First-principles data

[HSE06+D3] AgF₂ (Fmm2): cell volume = 350.6 Å³, number of formula units Z = 8
[SevenNet-l3i5 (machine-learned potential)] Cl₂CsCu₂I (P2₁/m) (remark: doubtful: it relaxed to a cell whose proportions differ from the given one's by over 8%): cell volume = 374.2 Å³, number of formula units Z = 2